{"compound": "inverse spinel Ga2CuO4", "space_group": "Imma, orthorhombic", "method": "DFT-r2SCAN", "net spin moment [μB per atom]": 0.0}
{"compound": "zircon-type CrNdO4", "system": "(110) surface, 5.1 Å film", "method": "PBEsol+SOC", "net spin moment [μB per atom]": 0.7}